{"compound": "Tb6Br7", "space_group": "C2/m", "method": "r²SCAN+rVV10", "energy above hull [meV/atom]": 58, "states at Fermi level [per eV per atom]": 0.29, "unenhanced Sommerfeld coefficient [mJ/(mol K²)]": 9.0, "density [g/cm³]": 6.55, "net moment without 4f moments [μB per formula unit]": 0.00}
{"compound": "BiIn2Au4Ba", "space_group": "#166", "method": "r²SCAN", "energy above hull [meV/atom]": 126, "cohesive energy [eV/atom]": 3.22, "states at Fermi level [per eV per atom]": 0.36, "unenhanced Sommerfeld coefficient [mJ/(mol K²)]": 6.88, "density [g/cm³]": 11.14, "formation energy with spin-orbit coupling [eV/atom]": -0.354}